| formula | symmetry | system | functional | remark | result |
|---|---|---|---|---|---|
| A15 Mo3Ga(100) surface | - | outermost layer a half-occupied layer of Mo, subsurface Mo2Ga | r2SCAN | - | surface energy 2.79 J/m2 |
| C10H9NO5S | P-1, triclinic | - | r²SCAN+rVV10 | - | energy above hull 265 meV/atom; cohesive energy 4.98 eV/atom; density 1.63 g/cm³ |
| Rb4Mg3H10 | Cmce | Al on Mg's site, site 4a at 0 0 0 | DD-RSH-CAM | further charges may be stable | transition level above valence band (+1/0) 5.51 eV; transition level below conduction band (+1/0) 0.56 eV; transition level above valence band (0/-1) 5.55 eV; transition level below conduction band (0/-1) 0.51 eV |
| zirconium scandium nitride (Zr2ScN) | P6_3/mmc, hexagonal | - | HSE06 | - | calculated band gap 0.00 eV |
| BaCaLa2Rh intermetallic | P4/mmm, tetragonal | - | PBEsol | - | density of states within about 0.2 eV of the Fermi level 1.146 states/eV per atom; shear modulus (Hill average) 15.92 GPa; Young's modulus (Hill average) 41.07 GPa; elastic constant C11 66.68 GPa; elastic constant C12 23.37 GPa; elastic constant C13 16.00 GPa |
| AuZn2 intermetallic | I4/mmm, tetragonal | - | r2SCAN | - | wavelength (dip in reflectance) 520 nm; reflectance (dip in reflectance) 59 % |
| lead hafnium zirconium oxide (Pb2HfZrO6) | P1, triclinic | P = 1.5 GPa | HSE06 | - | lowest optical phonon at the zone centre (negative if imaginary) 24.88 cm⁻¹ |
| Ti4C2PSe | P-6m2, hexagonal | - | LDA | - | density of states within about 0.2 eV of the Fermi level 0.419 states/eV per atom |